Simulation summary

Formula; Symmetry; System; Method; Remark; Result
monoclinic BaCoF5; C2/m, no. 12; -; r2SCAN+U; -; elastic tensor component C46 -9.1 GPa
rhombohedral ThNF; R-3m, no. 166; missing N atom; DFT-HSE06; -; "(3+/2+) thermodynamic transition level above the valence band edge 0.99 eV; (3+/2+) thermodynamic transition level below the conduction band edge 2.30 eV"
rhombohedral La2MgSiO6; R-3, no. 148; -; DFT-r2SCAN; -; maximum polar-mode LO frequency ωLO 757 cm^-1
I4122 CdAs2(100)/P63/mmc BN(0001) interface; -; -; r2SCAN+rVV10 with HSE06 band edges; -; "valence-band edge of CdAs2 above that of BN 2.65 eV; conduction-band edge of CdAs2 above that of BN -1.96 eV"
tetragonal RhAsO4; I41md, no. 109; -; r2SCAN+SOC; The undoped crystal's own electrons and holes change the coefficient by 10 μV/K or more up to 10¹⁹ per cm³ at 300 K, up to 10²⁰ at 600 K and up to 10²¹ at 900 K, and the second set's often at heavier doping and lower temperature too. Those values, of which some even have their sign reversed, hang on the gap, and on giving electrons and holes the same relaxation time. r2SCAN usually makes a gap too narrow. HSE06 gives these bands a gap of 1.50 eV; "intrinsic conductivity normalised by the relaxation time τ at 300 K 0.022 ×10¹⁸ per Ω m s; intrinsic conductivity normalised by the relaxation time τ at 600 K 0.78 ×10¹⁸ per Ω m s; intrinsic conductivity normalised by the relaxation time τ at 900 K 3.1 ×10¹⁸ per Ω m s"
trigonal Mg2Cd2S3Te(11-20) surface; P3m1, no. 156; 8.4 Å thin film; PET-OMat-S (machine-learned potential); -; surface energy σ 0.3 J m⁻²
C49 HfSi2; -; -; PBEsol+SOC; -; "total e–ph coupling constant 0.23; relative contribution of the three lowest phonon branches to λ 24 %; critical temperature for superconductivity 0.00 K; anisotropic superconducting transition temperature 0.00 K; electronic heat capacity coefficient renormalised by electron-phonon coupling 1.9 mJ/(K² mol of formula units); spin-summed density of states at the Fermi energy 0.22 per eV per atom"
monoclinic Tl4GeS4; Cc, no. 9; hole carriers; r2SCAN+SOC; -; "peak relaxation-time-normalized power factor at 300 K 11 ×10¹⁰ W/(m K² s); peak relaxation-time-normalized power factor at 600 K 16 ×10¹⁰ W/(m K² s); peak relaxation-time-normalized power factor at 900 K 18 ×10¹⁰ W/(m K² s)"
orthorhombic Mg5ZnGa6(001) surface; Immm, no. 71; 12.7 Å thin film; DFT-HSE06; -; computed band-gap energy 0.0 eV
trigonal SrY2Se3; P-3m1, no. 164; -; r2SCAN+rVV10; -; "optical reflectivity R at 450 nm 7 %; optical reflectivity R at 550 nm 32 %; optical reflectivity R at 633 nm 60 %; optical reflectivity R at 650 nm 63 %"
Ge3O4; -; thin film exposing the (010) face, thickness ~12 Å, S replacing the outermost O atoms; DFT-PBEsol; -; CBM depth below vacuum 4.1 eV
alpha-quartz SiO2; -; complex of a substitutional C impurity at the O site and a substitutional P impurity at the Si site; DFT-HSE06; "the host may rearrange around C_O–P_Si(+3); C_O–P_Si(+3) may not be converged"; association energy (EF at the VBM, energy cost of separating the pair) -1.40 eV
a-Hf16.67Si16.67O66.67; -; -; r2SCAN+rVV10; a learned potential made the glass; density ρ 5.42 g/cm^3
trigonal Zr6AuSn2; P31m, no. 157; neutral Sn self-interstitial, relative to the pure elements, supercell of 27 atoms; DFT (LDA); doubtful: it includes the strain energy of another functional's geometry; defect formation enthalpy ΔHf 0.9 eV
orthorhombic Tb3NS3; Pnma, no. 62; evaluated at temperature T = 300 K; DFT-r2SCAN; -; "3rd-order/2nd-order force ratio in percent for thermal displacements with classical statistics 16; four-phonon percentage of the total scattering rate of heat-carrying phonons 7; 100 × κC/(κP + κC) 6"
orthorhombic Co3Ni; Imm2, no. 44; -; DFT-r2SCAN; -; m(Ni) 0.81 μ_B